| formula | symmetry | method | result |
|---|---|---|---|
| Pt12In3Ge | P4/mmm | r2SCAN | Pt 5d PDOS at EF (states/eV/Pt atom) 0.79; In 5s PDOS at EF (states/eV/In atom) 0.15; In 5p PDOS at EF (states/eV/In atom) 0.086; Ge 4s PDOS at EF (states/eV/Ge atom) 0.019; Ge 4p PDOS at EF (states/eV/Ge atom) 0.088 |
| CaMgAuGa | Cmc21 | r2SCAN | Ca 3d PDOS at EF (states/eV/Ca atom) 0.39; Au 5d PDOS at EF (states/eV/Au atom) 0.063; Ga 4s PDOS at EF (states/eV/Ga atom) 0.029; Ga 4p PDOS at EF (states/eV/Ga atom) 0.58 |
| Tm2Fe12P7 | P-6 | r2SCAN | Tm 5d PDOS at EF (states/eV/Tm atom) 0.27; Fe 3d PDOS at EF (states/eV/Fe atom) 0.76; P 3p PDOS at EF (states/eV/P atom) 0.10 |
| La2GeS | R-3m | r2SCAN+rVV10 | La 5d PDOS at EF (states/eV/La atom) 0.18; La 4f PDOS at EF (states/eV/La atom) 0.046; Ge 4s PDOS at EF (states/eV/Ge atom) 0.00; Ge 4p PDOS at EF (states/eV/Ge atom) 0.39; S 3p PDOS at EF (states/eV/S atom) 0.050 |
| SrAg2AlSe4 | I222 | r2SCAN+rVV10 | Ag 4d PDOS at EF (states/eV/Ag atom) 0.28; Sr 4d PDOS at EF (states/eV/Sr atom) 0.049; Al 3p PDOS at EF (states/eV/Al atom) 0.040; Se 4p PDOS at EF (states/eV/Se atom) 0.47 |
| CaRh2PdB | P4/mmm | r2SCAN | Ca 3d PDOS at EF (states/eV/Ca atom) 0.11; Rh 4d PDOS at EF (states/eV/Rh atom) 1.15; Pd 4d PDOS at EF (states/eV/Pd atom) 0.54; B 2p PDOS at EF (states/eV/B atom) 0.12 |
| Hf5Ru6Sn | Immm | r2SCAN | Hf 5d PDOS at EF (states/eV/Hf atom) 0.081; Ru 4d PDOS at EF (states/eV/Ru atom) 0.042; Sn 5s PDOS at EF (states/eV/Sn atom) 0.001; Sn 5p PDOS at EF (states/eV/Sn atom) 0.085 |
| La4Pd3Sn | Pmm2 | r2SCAN | La 5d PDOS at EF (states/eV/La atom) 0.86; La 4f PDOS at EF (states/eV/La atom) 0.088; Pd 4d PDOS at EF (states/eV/Pd atom) 0.093; Sn 5s PDOS at EF (states/eV/Sn atom) 0.021; Sn 5p PDOS at EF (states/eV/Sn atom) 0.26 |
| Ca3Pt7Zn2 | R-3m | r2SCAN | Ca 3d PDOS at EF (states/eV/Ca atom) 0.21; Pt 5d PDOS at EF (states/eV/Pt atom) 0.49; Zn 3d PDOS at EF (states/eV/Zn atom) 0.011 |
| HfPdGa2 | P4/mmm | r2SCAN | Hf 5d PDOS at EF (states/eV/Hf atom) 0.75; Pd 4d PDOS at EF (states/eV/Pd atom) 0.32; Ga 4s PDOS at EF (states/eV/Ga atom) 0.039; Ga 4p PDOS at EF (states/eV/Ga atom) 0.19 |
| Ca2Au3Bi | Pmm2 | r2SCAN | Ca 3d PDOS at EF (states/eV/Ca atom) 0.31; Au 5d PDOS at EF (states/eV/Au atom) 0.049; Bi 6s PDOS at EF (states/eV/Bi atom) 0.026; Bi 6p PDOS at EF (states/eV/Bi atom) 0.45 |
| ScMnPd2 | P4/mmm | r2SCAN | Sc 3d PDOS at EF (states/eV/Sc atom) 0.49; Mn 3d PDOS at EF (states/eV/Mn atom) 0.37; Pd 4d PDOS at EF (states/eV/Pd atom) 0.22 |
| Cu8Zn3Si | P1 | r2SCAN | Cu 3d PDOS at EF (states/eV/Cu atom) 0.080; Zn 3d PDOS at EF (states/eV/Zn atom) 0.007; Si 3p PDOS at EF (states/eV/Si atom) 0.41 |
| CaLaCu2Ge4 | Amm2 | r2SCAN | Ca 3d PDOS at EF (states/eV/Ca atom) 0.21; La 5d PDOS at EF (states/eV/La atom) 0.44; La 4f PDOS at EF (states/eV/La atom) 0.077; Cu 3d PDOS at EF (states/eV/Cu atom) 0.13; Ge 4s PDOS at EF (states/eV/Ge atom) 0.044; Ge 4p PDOS at EF (states/eV/Ge atom) 0.29 |
| Ca8MgPd2 | C2/m | r2SCAN | Ca 3d PDOS at EF (states/eV/Ca atom) 0.68; Pd 4d PDOS at EF (states/eV/Pd atom) 0.079 |
| LaCeCu2Ge2 | P-3m1 | r2SCAN | La 5d PDOS at EF (states/eV/La atom) 0.41; La 4f PDOS at EF (states/eV/La atom) 0.021; Ce 5d PDOS at EF (states/eV/Ce atom) 0.33; Ce 4f PDOS at EF (states/eV/Ce atom) 0.23; Cu 3d PDOS at EF (states/eV/Cu atom) 0.047; Ge 4s PDOS at EF (states/eV/Ge atom) 0.003 |